Q: What does PET-OMAD-S (machine-learned potential) give for NaCl-type VO?
A: The volume of the unit cell (8 atoms) is 70.09 Å³.

Q: What does PET-MAD-S 1.6 (machine-learned potential) give for trigonal gallium aluminum arsenide GaAl3As4 (P3m1)?
A: The cell volume V is 183.4 Å³ and the number of formula units Z is 1.

Q: What does DFT-HSE06 give for trigonal hafnium cobalt zinc germanide Hf2CoZnGe2 (P3m1)?
A: The unit-cell volume (6 atoms) is 95.96 Å³.

Task: estimate the MACE-MPA-0 (machine-learned potential) result for tetragonal vanadium molybdenum germanide VMo5Ge2 (P-4m2).
Answer: unit cell volume 120.2 Å³, number of atoms in the cell 8 and volume per atom 15.02 Å³

Q: What does PET-OMAD-S (machine-learned potential) give for tetragonal Ta2NbRu3 intermetallic (P4/mmm)?
A: The unit cell volume (Z = 1) is 93.38 Å³.

Task: estimate the PET-OMat-S (machine-learned potential) result for monoclinic ZrTaTi2Ge2Si6 (C2).
Answer: unit cell volume 370.2 Å³, number of formula units Z 2 and volume per atom 15.42 Å³

Task: estimate the rVV10 result for monoclinic zirconium niobium sulfide ZrNbS4 (P2/m).
Answer: volume of the conventional unit cell (Z = 1) 127.7 Å³ and volume per atom 21.28 Å³

Task: estimate the DFT (LDA) result for orthorhombic RbKAuBi intermetallic (Ama2).
Answer: unit cell volume (Z = 4) 542.4 Å³ and volume per atom 33.90 Å³

Task: estimate the DFT-r2SCAN result for orthorhombic strontium calcium molybdenum nitride Sr2CaMoN4 (Pmn2_1).
Answer: unit-cell volume 294.6 Å³ and number of formula units Z 2

Q: What does DFT-PBEsol give for tetragonal ordered Mg0.75Zn0.25O (P4/mmm)?
A: The cell volume V (8 atoms) is 75.76 Å³.

Task: estimate the DFT (LDA) result for Mg3Hg2ZnSe6 (P3m1).
Answer: cell volume 316.2 Å³ and number of atoms in the cell 12

Task: estimate the DFT-HSE06 result for stannite Cu2CdSiTe4.
Answer: volume of the unit cell (Z = 2) 451.7 Å³ and volume per atom 28.23 Å³